First-principles data

C15 TaCr2, +2% uniaxial strain along [111], other dimensions held by DFT (LDA) -> calculated VBM–CBM gap 0.0 eV
Rb2CeCl6 (P-3m1) by r2SCAN+rVV10 shifted to the HSE06 gap -> n(E ⊥ c) at 589 nm 1.88, refractive index nc at 589 nm 1.82
Ga2B5N6P (R3m, No. 160) by DFT (LDA) -> ΔHf -0.8 eV atom⁻¹
HgZnSe2 (Pna21, No. 33), conduction-band electrons by r2SCAN+SOC (remark: The undoped crystal's own electrons and holes change the coefficient by 10 μV/K or more up to 10¹⁸ per cm³ at 900 K, and the second set's often at heavier doping and lower temperature too. Those values hang on the gap, and on giving electrons and holes the same relaxation time. r2SCAN usually makes a gap too narrow. HSE06 gives these bands a gap of 0.97 eV) -> Seebeck coefficient at room temperature and a carrier concentration of 1e+19 cm⁻³ -48 uV/K
glassy Al0.73Si0.27O0.702N0.622 by r2SCAN+rVV10 (remark: a learned potential made the glass) -> material density 3.097 g/cc, Young's modulus (Y) 195.969 GPa, average cation coordination number 4.266, bond length (mean) 1.815 Å, E_form -2.208 eV atom⁻¹
MgGaAlTe2Se2 (P1) by DFT-r2SCAN -> electronic band gap at the r2SCAN level without SOC 2.15 eV
CrPtB (Cmcm) by DFT-r2SCAN -> N(EF) 0.42 per eV per atom
(SOF3)(AsF6) (Pnma) by r2SCAN+rVV10 -> D_calc 3.09 g/cc, formation energy ΔEcp relative to the most competing phases 24 meV atom⁻¹, cohesive energy (E_coh) 3.43 eV atom⁻¹
MgMnSn (P4/nmm, No. 129) by DFT-r2SCAN -> single-crystal elastic constant C11 108 GPa, single-crystal elastic constant C12 22.1 GPa, single-crystal elastic constant C13 30.2 GPa, single-crystal elastic constant C33 108 GPa, single-crystal elastic constant C44 23.5 GPa, single-crystal elastic constant C66 26.2 GPa
C8H14K2O12 (P21/c, No. 14) by r2SCAN+rVV10 shifted to the HSE06 gap -> long-wavelength limit of the optical refractive index n∞ 1.56, ε_inf 2.42, n(589 nm) 1.57, zero-frequency electronic birefringence Δn(0) 0.134, birefringence Δn at 589 nm 0.141, reciprocal dispersive power 62
Zr2AsS2 (R-3m, No. 166) by r2SCAN+rVV10 -> ΔHf -1.6 eV atom⁻¹
HoPdGa (Pnma, No. 62) by DFT-r2SCAN -> number of 5d electrons per holmium atom in filled states 2.0, band center ε_5d − EF of occupied Ho states -2.57 eV, number of 4d electrons per palladium atom in filled states 9.2, band center ε_4d − EF of occupied Pd states -3.62 eV, number of 4s electrons per gallium atom in filled states 1.2, band center ε_4s − EF of occupied Ga states -6.67 eV
ZrAu3Zn (C2/m, No. 12) by DFT-r2SCAN -> calculated VBM–CBM gap 0.0 eV
BaLaMn2S5 (P4/mmm, No. 123), +1.5% biaxial strain in the (001) plane by DFT-r2SCAN -> D(E) averaged from about 0.2 eV below to about 0.2 eV above EF 0.145 states/eV per atom, spin polarization near EF 95.15 %, maximum local spin moment 3.972 μB
MgCoCr4O8 (F-43m) by r2SCAN+U -> energy separation to the next valence band of the same spin 0.06 eV
TlIn5Br6 (C2/m) by r2SCAN+rVV10 -> number of 4p electrons per bromine atom in filled states 5.3, bromine 4p band centre (filled states only, valence band top at zero) -3.20 eV
Li2Al2SiGe (P-4m2, No. 115) by DFT (LDA) -> Hill-averaged shear modulus GH 55.01 GPa, E_VRH 129.3 GPa, ω_max(Γ) of the simulation cell 414.0 cm-1, alloy formation enthalpy from the F-43m parent compounds LiAlGe and LiAlSi -0.365 meV atom⁻¹, Voigt-Reuss-Hill Poisson ratio ν_VRH 0.176, polycrystalline P-wave velocity 7.097 km/s
Ac3BiSn4O14 (R-3m, No. 166) by DFT-r2SCAN -> me* 0.46 mₑ
Bi2ZnMnO6 (R3) by r2SCAN+U -> electron effective mass in the ab plane 0.91 mₑ, effective mass of electrons along the crystallographic c axis 0.78 mₑ
Co4NiCu2 (R-3m, No. 166) by DFT-r2SCAN (remark: doubtful: it includes the strain energy of another functional's geometry) -> ΔHf 0.0 eV atom⁻¹
Li2CaO2 (Pnma, No. 62) by DD-r2SCANH -> calculated VBM–CBM gap 7.6 eV
InAl2P2Sb (P3m1, No. 156), +1.2% biaxial strain in the (0001) plane by DFT-r2SCAN -> strain along the (0001) plane normal -0.582 %
C6H15NO8 (P21), (101) surface, ending in H (out of 3 H) over HO, H, O, 2 H (out of 3 H) and N, from the bulk band edges by r2SCAN+rVV10 -> VBM depth below vacuum 7.0 eV
(010)-oriented Ba3NF3 surface (P21/m, No. 11), 8.0 Å film by HISS -> VBM depth below vacuum 2.6 eV